DFT results

When CuGePSe in R3m is calculated with PBEsol, the density of states within about 0.2 eV of the Fermi level is 0.179 states/eV per atom and the mean Fermi velocity is 4.164 10⁵ m/s.
We ran r2SCAN on tetragonal Zr6RuPd in I4/mmm, tetragonal and found that its permittivity at 633 nm (ε1) is -8.2 and its permittivity at 633 nm (ε2) is 27.
When orthorhombic LaGaSe2 in Pmc21, orthorhombic is calculated with r2SCAN+rVV10, the elastic constant (C44) is 37.3 GPa, the elastic constant (C55) is 52.1 GPa and the elastic constant (C66) is 44.8 GPa.
When Mn3Si in Fm-3m is calculated with r2SCAN+rVV10 (remark: doubtful: the run may have ended in a false, metastable or unconverged electronic or spin state), the largest spin moment on one atom is 1.700 μB. When Mn3Si (Fm-3m) is measured, the ordered moment is 0.19 μB (DO3, for Mn, A,C site).
We ran r2SCAN+U on Ba4MnSb3O12 in Im-3m and found that its log moment slope with log volume is 0.07 and its hydrostatic bulk modulus is 137 GPa.
When B-site Si in rhombohedral K2Zr(BO3)2 in R-3m, rhombohedral is calculated with DD-RSH-CAM (remark: further charges may be stable), the transition level above valence band (+1/-1) is 4.75 eV and the transition level below conduction band (+1/-1) is 2.85 eV.
We ran vdW-DF3-opt2 on Hf-site Sr (15-fold site) in trigonal Hf5Si3 in P-31m, trigonal (1 of 30 replaced) and found that its density of states within about 0.4 eV of the Fermi level is 0.507 states/eV per atom.
We ran r2SCAN with spin–orbit coupling on free holes in trigonal AlSiCN in P3m1, trigonal and found that its Seebeck coefficient at 300 K (doping 1e+18 per cm³) is 603 μV/K, its Seebeck coefficient at 300 K (doping 1e+19 per cm³) is 405 μV/K, its Seebeck coefficient at 300 K (doping 1e+20 per cm³) is 215 μV/K and its Seebeck coefficient at 300 K (doping 1e+21 per cm³) is 72 μV/K.
When orthorhombic VSi2O6 in Pbca, orthorhombic is calculated with HSE06, the sizes of the largest moments within atomic spheres (V) is 0.77 μB.
When Pd2CuAl in I4/mmm is calculated with r2SCAN, the volume is 13.6 Å³/atom.
When Ta4WC4 in Pnma is calculated with r2SCAN, the shear modulus is 190 GPa and the Young's modulus is 476 GPa.
We ran r2SCAN+rVV10 on trigonal silver (Ag) in P-3m1, trigonal and found that its energy of formation is 0.06 eV/atom.
We ran r2SCAN on Mn2Fe3Al4 in I4/mmm (no spin) and found that its density is 6.22 g/cm³, its cohesive energy is 3.92 eV/atom and its states at Fermi level is 1.084 per eV per atom.
We ran r2SCAN+rVV10 on orthorhombic KYZnSe3 in Cmcm, orthorhombic and found that its energy above hull is 19 meV/atom, its cohesive energy is 4.14 eV/atom and its density is 4.45 g/cm³.
We ran r2SCAN with spin–orbit coupling on free holes in orthorhombic GaAl3N4 in Pmn21, orthorhombic and found that its highest power factor over relaxation time (300 K) is 12 ×10¹⁰ W/(m K² s), its highest power factor over relaxation time (600 K) is 35 ×10¹⁰ W/(m K² s) and its highest power factor over relaxation time (900 K) is 58 ×10¹⁰ W/(m K² s).
We ran r2SCAN on orthorhombic Mg2TaN3 in Cmc21, orthorhombic and found that its bulk modulus is 130 GPa.
When orthorhombic germanium monoxide (GeO) in Imm2, orthorhombic (under 4 GPa pressure) is calculated with rVV10, the volume is 16.3 Å³/atom.
When orthorhombic Sr2Cu3O5 in Immm, orthorhombic is calculated with r2SCAN, the hole mass (along b) is 0.95 m_e, the hole mass (along c) is 1.3 m_e and the hole mass (along a) is 25 m_e.
We ran r2SCAN on the (100) surface of Ag3AsO4 in P-43n (ending in half a plane of Ag over 2 O) and found that its surface energy is 0.46 J/m2.
We ran vdW-DF-C09 on tetragonal barium antimonate (BaSb2O6) in P4/mmm, tetragonal (under biaxial strain of -1% in the (001) plane) and found that its density of states within about 0.2 eV of the Fermi level is 0.345 states/eV per atom, its energy relative to the unstrained cell is 2.681 meV/atom and its mean in-plane stress, positive in tension is -2.763 GPa.
We ran r2SCAN+rVV10 on RbKFe2S4 in C2 and found that its elastic constant (C11) is 35.9 GPa, its elastic constant (C12) is 14.4 GPa, its elastic constant (C13) is 16.0 GPa, its elastic constant (C22) is 35.1 GPa, its elastic constant (C23) is 8.5 GPa and its elastic constant (C33) is 71.9 GPa.
We ran r2SCAN on tetragonal LaMg2PtSi in I4mm, tetragonal and found that its states at Fermi level with spin-orbit coupling is 0.36 per eV per atom and its cohesive energy with spin-orbit coupling is 4.20 eV/atom.
When face-centered cubic nickel is calculated with r2SCAN, the site moments (Ni) is 0.81 μB. In experiments on it, the ordered moment is 0.6 μB (fcc, for Ni, 0 K, neutron diffraction).
We ran r2SCAN+rVV10 on LiSi2N3 in Cmc21 and found that its bulk modulus is 171 GPa.